{"formula": "orthorhombic AgInS2", "sg": "Pna2_1", "xc": "r2SCAN+SOC", "remark": "The undoped crystal's own electrons and holes change the coefficient by 10 μV/K or more up to 10¹⁸ per cm³ at 900 K, and the second set's often at heavier doping and lower temperature too. Those values hang on the gap, and on giving electrons and holes the same relaxation time. r2SCAN usually makes a gap too narrow. HSE06 gives these bands a gap of 1.61 eV", "600 K conductivity-to-relaxation-time ratio (undoped) [×10¹⁸ per Ω m s]": 0.00048, "900 K conductivity-to-relaxation-time ratio (undoped) [×10¹⁸ per Ω m s]": 0.021}
{"formula": "tetragonal AlMnSi", "sg": "I4mm", "xc": "r2SCAN+SOC", "remark": "The undoped crystal's own electrons and holes change the coefficient by 10 μV/K or more up to 10¹⁸ per cm³ at 600 K and up to 10¹⁹ at 900 K, and the second set's often at heavier doping and lower temperature too. Those values, of which some even have their sign reversed, hang on the gap, and on giving electrons and holes the same relaxation time. HSE06 gives these bands a gap of 2.00 eV", "600 K conductivity-to-relaxation-time ratio (undoped) [×10¹⁸ per Ω m s]": 0.0052, "900 K conductivity-to-relaxation-time ratio (undoped) [×10¹⁸ per Ω m s]": 0.14}
{"formula": "orthorhombic HfPtSi", "sg": "Pnma", "xc": "r2SCAN+SOC", "remark": "The undoped crystal's own electrons and holes change the coefficient by 10 μV/K or more up to 10²⁰ per cm³ at 300 K, up to 10²¹ at 600 K and up to 10²¹ at 900 K, and the second set's often at heavier doping and lower temperature too. Those values, of which some even have their sign reversed, hang on the overlap, and on giving electrons and holes the same relaxation time. HSE06 gives these bands no gap", "300 K conductivity-to-relaxation-time ratio (undoped) [×10¹⁸ per Ω m s]": 17, "600 K conductivity-to-relaxation-time ratio (undoped) [×10¹⁸ per Ω m s]": 23, "900 K conductivity-to-relaxation-time ratio (undoped) [×10¹⁸ per Ω m s]": 30}
{"formula": "FeSi-type RuSi", "xc": "HSE06+SOC", "600 K conductivity-to-relaxation-time ratio (undoped) [×10¹⁸ per Ω m s]": 0.065, "900 K conductivity-to-relaxation-time ratio (undoped) [×10¹⁸ per Ω m s]": 0.82}
{"formula": "orthorhombic ordered W0.5Mo0.5Se2", "sg": "Cmm2", "xc": "HSE06+SOC", "900 K conductivity-to-relaxation-time ratio (undoped) [×10¹⁸ per Ω m s]": 0.0014}
{"formula": "CuAu-I ordered In0.5Ga0.5As", "sg": "P-4m2", "xc": "r2SCAN+SOC", "remark": "The undoped crystal's own electrons and holes change the coefficient by 10 μV/K or more up to 10¹⁸ per cm³ at 600 K and up to 10¹⁹ at 900 K, and the second set's often at heavier doping and lower temperature too. Those values, of which some even have their sign reversed, hang on the gap, and on giving electrons and holes the same relaxation time. r2SCAN usually makes a gap too narrow. HSE06 gives these bands a gap of 0.59 eV", "intrinsic a-axis conductivity normalised by the relaxation time τ at 300 K [×10¹⁸ per Ω m s]": 0.0038, "intrinsic a-axis conductivity normalised by the relaxation time τ at 600 K [×10¹⁸ per Ω m s]": 0.16, "intrinsic a-axis conductivity normalised by the relaxation time τ at 900 K [×10¹⁸ per Ω m s]": 0.67, "undoped conductivity σ along lattice vector c divided by scattering time τ at 300 K [×10¹⁸ per Ω m s]": 0.0028, "undoped conductivity σ along lattice vector c divided by scattering time τ at 600 K [×10¹⁸ per Ω m s]": 0.12, "undoped conductivity σ along lattice vector c divided by scattering time τ at 900 K [×10¹⁸ per Ω m s]": 0.53}
{"formula": "monoclinic FeRuTe4", "sg": "P2/m", "xc": "r2SCAN+SOC", "remark": "The undoped crystal's own electrons and holes change the coefficient by 10 μV/K or more up to 10¹⁹ per cm³ at 600 K and up to 10²⁰ at 900 K, and the second set's often at heavier doping and lower temperature too. Those values hang on the gap, and on giving electrons and holes the same relaxation time. r2SCAN usually makes a gap too narrow", "300 K conductivity-to-relaxation-time ratio (undoped) [×10¹⁸ per Ω m s]": 0.0011, "600 K conductivity-to-relaxation-time ratio (undoped) [×10¹⁸ per Ω m s]": 0.14, "900 K conductivity-to-relaxation-time ratio (undoped) [×10¹⁸ per Ω m s]": 0.94}
{"formula": "Nb3S5", "sg": "P1", "xc": "r2SCAN+SOC", "remark": "The undoped crystal's own electrons and holes change the coefficient by 10 μV/K or more up to 10²⁰ per cm³ at 300 K, up to 10²⁰ at 600 K and up to 10²⁰ at 900 K, and the second set's often at heavier doping and lower temperature too. Those values hang on the overlap, and on giving electrons and holes the same relaxation time. r2SCAN can close a real gap. HSE06 gives these bands no gap", "σ/τ in the direction of maximum conductivity at zero doping and T = 300 K [×10¹⁸ per Ω m s]": 7.4, "σ/τ in the direction of maximum conductivity at zero doping and T = 600 K [×10¹⁸ per Ω m s]": 12, "σ/τ in the direction of maximum conductivity at zero doping and T = 900 K [×10¹⁸ per Ω m s]": 16, "intrinsic conductivity per relaxation time σ/τ at 300 K along the second most conductive axis [×10¹⁸ per Ω m s]": 5.8, "intrinsic conductivity per relaxation time σ/τ at 600 K along the second most conductive axis [×10¹⁸ per Ω m s]": 10, "intrinsic conductivity per relaxation time σ/τ at 900 K along the second most conductive axis [×10¹⁸ per Ω m s]": 14}
{"formula": "tetragonal AuInTe2", "sg": "I-42m", "xc": "HSE06+SOC", "intrinsic a-axis conductivity normalised by the relaxation time τ at 900 K [×10¹⁸ per Ω m s]": 0.00020, "undoped conductivity σ along lattice vector c divided by scattering time τ at 900 K [×10¹⁸ per Ω m s]": 0.00016}
{"formula": "CaMgTe2", "sg": "R-3m", "xc": "r2SCAN+SOC", "900 K conductivity-to-relaxation-time ratio (undoped) [×10¹⁸ per Ω m s]": 5e-05}
{"formula": "orthorhombic ordered Hg0.5Zn0.5Te", "sg": "Pmn2_1", "xc": "HSE06+SOC", "600 K conductivity-to-relaxation-time ratio (undoped) [×10¹⁸ per Ω m s]": 0.0020, "900 K conductivity-to-relaxation-time ratio (undoped) [×10¹⁸ per Ω m s]": 0.039}
{"formula": "monoclinic Se5Sr6", "sg": "C2/m", "xc": "HSE06+SOC", "σ/τ in the direction of maximum conductivity at zero doping and T = 600 K [×10¹⁸ per Ω m s]": 0.023, "σ/τ in the direction of maximum conductivity at zero doping and T = 900 K [×10¹⁸ per Ω m s]": 0.34, "intrinsic conductivity per relaxation time σ/τ at 600 K along the second most conductive axis [×10¹⁸ per Ω m s]": 0.021, "intrinsic conductivity per relaxation time σ/τ at 900 K along the second most conductive axis [×10¹⁸ per Ω m s]": 0.33, "intrinsic conductivity per relaxation time σ/τ at 600 K along the least conductive axis [×10¹⁸ per Ω m s]": 0.018, "intrinsic conductivity per relaxation time σ/τ at 900 K along the least conductive axis [×10¹⁸ per Ω m s]": 0.27}
{"formula": "orthorhombic CdGeSr", "sg": "Pnma", "xc": "HSE06+SOC", "intrinsic a-axis conductivity normalised by the relaxation time τ at 300 K [×10¹⁸ per Ω m s]": 12, "intrinsic a-axis conductivity normalised by the relaxation time τ at 600 K [×10¹⁸ per Ω m s]": 13, "intrinsic a-axis conductivity normalised by the relaxation time τ at 900 K [×10¹⁸ per Ω m s]": 16, "intrinsic b-axis conductivity per unit relaxation time (σ_b/τ) at T = 300 K [×10¹⁸ per Ω m s]": 16, "intrinsic b-axis conductivity per unit relaxation time (σ_b/τ) at T = 600 K [×10¹⁸ per Ω m s]": 20, "intrinsic b-axis conductivity per unit relaxation time (σ_b/τ) at T = 900 K [×10¹⁸ per Ω m s]": 27}
{"formula": "monoclinic Ca2NPZn", "sg": "P2_1/m", "xc": "HSE06+SOC", "σ/τ in the direction of maximum conductivity at zero doping and T = 900 K [×10¹⁸ per Ω m s]": 0.00086, "intrinsic conductivity per relaxation time σ/τ at 900 K along the second most conductive axis [×10¹⁸ per Ω m s]": 0.00015, "intrinsic conductivity per relaxation time σ/τ at 900 K along the least conductive axis [×10¹⁸ per Ω m s]": 0.00011}
{"formula": "cubic CaPb3", "sg": "Pm-3m", "xc": "r2SCAN+SOC", "remark": "The undoped crystal's own electrons and holes change the coefficient by 10 μV/K or more up to 10²⁰ per cm³ at 300 K, up to 10²¹ at 600 K and up to 10²¹ at 900 K, and the second set's often at heavier doping and lower temperature too. Those values, of which some even have their sign reversed, hang on the overlap, and on giving electrons and holes the same relaxation time. r2SCAN can close a real gap. HSE06 gives these bands no gap", "300 K conductivity-to-relaxation-time ratio (undoped) [×10¹⁸ per Ω m s]": 260, "600 K conductivity-to-relaxation-time ratio (undoped) [×10¹⁸ per Ω m s]": 280, "900 K conductivity-to-relaxation-time ratio (undoped) [×10¹⁸ per Ω m s]": 310}
{"formula": "trigonal Cu3S3Y", "sg": "P-31m", "xc": "r2SCAN+SOC", "intrinsic a-axis conductivity normalised by the relaxation time τ at 900 K [×10¹⁸ per Ω m s]": 0.0012, "undoped conductivity σ along lattice vector c divided by scattering time τ at 900 K [×10¹⁸ per Ω m s]": 0.00066}
{"formula": "SrAg2GeS4", "sg": "I222", "xc": "HSE06+SOC", "intrinsic a-axis conductivity normalised by the relaxation time τ at 900 K [×10¹⁸ per Ω m s]": 0.00072, "intrinsic b-axis conductivity per unit relaxation time (σ_b/τ) at T = 900 K [×10¹⁸ per Ω m s]": 0.00054, "undoped conductivity σ along lattice vector c divided by scattering time τ at 900 K [×10¹⁸ per Ω m s]": 0.00032}
{"formula": "CuGaSeS", "sg": "I212121", "xc": "HSE06+SOC", "intrinsic a-axis conductivity normalised by the relaxation time τ at 900 K [×10¹⁸ per Ω m s]": 0.00012, "intrinsic b-axis conductivity per unit relaxation time (σ_b/τ) at T = 900 K [×10¹⁸ per Ω m s]": 0.00011, "undoped conductivity σ along lattice vector c divided by scattering time τ at 900 K [×10¹⁸ per Ω m s]": 0.00011}
{"formula": "chalcopyrite As2MgSn", "xc": "HSE06+SOC", "intrinsic a-axis conductivity normalised by the relaxation time τ at 900 K [×10¹⁸ per Ω m s]": 0.0017, "undoped conductivity σ along lattice vector c divided by scattering time τ at 900 K [×10¹⁸ per Ω m s]": 0.0018}
{"formula": "Ti2InC", "sg": "P63/mmc", "xc": "HSE06+SOC", "intrinsic a-axis conductivity normalised by the relaxation time τ at 300 K [×10¹⁸ per Ω m s]": 450, "intrinsic a-axis conductivity normalised by the relaxation time τ at 600 K [×10¹⁸ per Ω m s]": 450, "intrinsic a-axis conductivity normalised by the relaxation time τ at 900 K [×10¹⁸ per Ω m s]": 450, "undoped conductivity σ along lattice vector c divided by scattering time τ at 300 K [×10¹⁸ per Ω m s]": 70, "undoped conductivity σ along lattice vector c divided by scattering time τ at 600 K [×10¹⁸ per Ω m s]": 71, "undoped conductivity σ along lattice vector c divided by scattering time τ at 900 K [×10¹⁸ per Ω m s]": 73}
{"formula": "trigonal BiMg2SbSr", "sg": "P3m1", "xc": "HSE06+SOC", "intrinsic a-axis conductivity normalised by the relaxation time τ at 600 K [×10¹⁸ per Ω m s]": 0.0019, "intrinsic a-axis conductivity normalised by the relaxation time τ at 900 K [×10¹⁸ per Ω m s]": 0.057, "undoped conductivity σ along lattice vector c divided by scattering time τ at 600 K [×10¹⁸ per Ω m s]": 0.00066, "undoped conductivity σ along lattice vector c divided by scattering time τ at 900 K [×10¹⁸ per Ω m s]": 0.022}
{"formula": "triclinic Ag5AsSe4", "sg": "P1", "xc": "r2SCAN+SOC", "remark": "The undoped crystal's own electrons and holes change the coefficient by 10 μV/K or more up to 10¹⁸ per cm³ at 900 K, and the second set's often at heavier doping and lower temperature too. Those values hang on the gap, and on giving electrons and holes the same relaxation time. r2SCAN usually makes a gap too narrow. HSE06 gives these bands a gap of 1.52 eV", "σ/τ in the direction of maximum conductivity at zero doping and T = 600 K [×10¹⁸ per Ω m s]": 0.00034, "σ/τ in the direction of maximum conductivity at zero doping and T = 900 K [×10¹⁸ per Ω m s]": 0.019, "intrinsic conductivity per relaxation time σ/τ at 600 K along the second most conductive axis [×10¹⁸ per Ω m s]": 0.00021, "intrinsic conductivity per relaxation time σ/τ at 900 K along the second most conductive axis [×10¹⁸ per Ω m s]": 0.012, "intrinsic conductivity per relaxation time σ/τ at 600 K along the least conductive axis [×10¹⁸ per Ω m s]": 0.00016, "intrinsic conductivity per relaxation time σ/τ at 900 K along the least conductive axis [×10¹⁸ per Ω m s]": 0.0096}
{"formula": "CuTaS3", "sg": "Pnma", "xc": "r2SCAN+SOC", "remark": "The undoped crystal's own electrons and holes change the coefficient by 10 μV/K or more up to 10¹⁹ per cm³ at 600 K and up to 10²⁰ at 900 K, and the second set's often at heavier doping and lower temperature too. Those values, of which some even have their sign reversed, hang on the gap, and on giving electrons and holes the same relaxation time. r2SCAN usually makes a gap too narrow", "300 K conductivity-to-relaxation-time ratio (undoped) [×10¹⁸ per Ω m s]": 3.5e-05, "600 K conductivity-to-relaxation-time ratio (undoped) [×10¹⁸ per Ω m s]": 0.033, "900 K conductivity-to-relaxation-time ratio (undoped) [×10¹⁸ per Ω m s]": 0.39}
{"formula": "Cd4BeTe5", "sg": "I-4", "xc": "HSE06+SOC", "900 K conductivity-to-relaxation-time ratio (undoped) [×10¹⁸ per Ω m s]": 0.00011}